{"compound": "Zr4FePd", "space_group": "P4/mcc", "method": "r2SCAN", "formation energy relative to the convex hull [meV atom⁻¹]": 59, "atomization energy per atom [eV per atom]": 5.49, "D(EF) [per eV per atom]": 1.10, "Sommerfeld parameter γ from the bare DOS at EF [mJ/(mol K²)]": 15.60, "crystallographic density Dx [g/cc]": 7.46}
{"compound": "cubic PdSb₃", "space_group": "Im3̄", "method": "r2SCAN+rVV10", "formation energy relative to the convex hull [meV atom⁻¹]": 35, "atomization energy per atom [eV per atom]": 3.44, "D(EF) [per eV per atom]": 0.54, "Sommerfeld parameter γ from the bare DOS at EF [mJ/(mol K²)]": 5.08, "crystallographic density Dx [g/cc]": 7.40, "formation energy with SOC [eV per atom]": -0.225}
{"compound": "Ti7In5", "space_group": "C2/m", "method": "r2SCAN", "formation energy relative to the convex hull [meV atom⁻¹]": 97, "atomization energy per atom [eV per atom]": 3.88, "D(EF) [per eV per atom]": 0.71, "Sommerfeld parameter γ from the bare DOS at EF [mJ/(mol K²)]": 19.9, "crystallographic density Dx [g/cc]": 6.55}
{"compound": "monoclinic Hf₆P₂S", "space_group": "C2/m", "method": "r2SCAN", "formation energy relative to the convex hull [meV atom⁻¹]": 72, "atomization energy per atom [eV per atom]": 6.37, "D(EF) [per eV per atom]": 0.56, "Sommerfeld parameter γ from the bare DOS at EF [mJ/(mol K²)]": 11.88, "crystallographic density Dx [g/cc]": 11.61, "formation energy with SOC [eV per atom]": -1.053}